DFT results

According to PET-OMat-S (machine-learned potential), NiPtSi3 (P3m1) has a unit cell volume (5 atoms) of 73.74 Å³.
According to r2SCAN, Li2Nb3O3 (Amm2) has a cell volume of 1883 Å³ and a number of atoms in the cell of 160.
According to r²SCAN+D3(BJ), AlGa7Se8 (P3m1) has a unit-cell volume of 393.4 Å³, a number of formula units Z of 1 and a volume per atom of 24.59 Å³.
According to HSE06, Mn4Ni5 (I4/mmm) (remark: not the ground state) has a cell volume V of 233.7 Å³, a number of formula units Z of 2 and a volume per atom of 12.98 Å³.
According to r²SCAN+rVV10, Bi2C6Pt (R-3m) has a unit cell volume (hexagonal axes) of 445.2 Å³, a number of formula units Z of 3 and a volume per atom of 16.49 Å³.
According to r²SCAN+D4, AsPS2Br4 (P1) has a volume of the unit cell (8 atoms) of 264.6 Å³.
At the r²SCAN+rVV10 level, ordered TaTe1.5S0.5 (P-3m1) shows a volume of the conventional unit cell of 307.3 Å³, a number of atoms in the cell of 12 and a volume per atom of 25.61 Å³.
At the r2SCAN level, S3Th2 (Pnma) shows a cell volume V of 470.2 Å³, a number of formula units Z of 4 and a volume per atom of 23.51 Å³.
At the PET-OMat-S (machine-learned potential) level, Al2Fe9Si (P-3m1) shows a unit cell volume (Z = 1) of 143.1 Å³.
According to HSE06, Al2GeN4Zn (I-42m) has a unit cell volume (16 atoms) of 173.6 Å³.
According to PET-MAD-S 1.6 (machine-learned potential), A15 GaV3 has a unit cell volume (8 atoms) of 108.0 Å³.
At the HSE06 level, Na2ZnPtO4 (P2/m) shows a conventional cell volume of 87.68 Å³, a number of formula units Z of 1 and a volume per atom of 10.96 Å³.
According to r2SCAN, Hg2Pd2Ra (I4/mmm) has a unit cell volume (Z = 2) of 253.1 Å³ and a volume per atom of 25.31 Å³.
According to HSE06, Ni3In (Pm-3m) has a unit-cell volume (4 atoms) of 51.69 Å³.
At the MACE-MPA-0 (machine-learned potential) level, cristobalite-type AlO4P (I-4) shows a cell volume (12 atoms) of 196.6 Å³.
According to r²SCAN+rVV10, Ba2BiO6Sc (Fm-3m) has a volume of the conventional unit cell (40 atoms) of 583.1 Å³.
According to SOGGA11, CuRh2RuTa8 (I4/mmm) has a conventional cell volume of 409.3 Å³ and a number of atoms in the cell of 24.
According to PBEsol, LuCuSnS3 (P21/m) has a cell volume (Z = 2) of 239.7 Å³.
At the HSE06 level, Al3Cu5Ir4 (P3m1) shows a cell volume V of 159.0 Å³ and a number of formula units Z of 1.
According to rev-vdW-DF2, PdSSe (Pca2_1) has a unit-cell volume of 243.5 Å³ and a number of formula units Z of 4.
At the r2SCAN level, PPa6S5 (C2/m) shows a volume of the unit cell of 505.9 Å³ and a number of formula units Z of 2.
According to AM05, gamma AlTi has a unit-cell volume of 31.54 Å³ and a number of formula units Z of 1.
At the PBEsol level, BMgN2Na (I-4m2) shows a unit cell volume (Z = 2) of 147.8 Å³ and a volume per atom of 14.78 Å³.
At the rVV10 level, SSe3Sn2 (Cm) shows a conventional cell volume of 628.6 Å³ and a number of formula units Z of 4.